DFT results

Calculations on triclinic NaFe2Mo3O12 (space group P-1, No. 2) with r2SCAN+U yield a min ω_opt(Γ) of 42 cm^-1.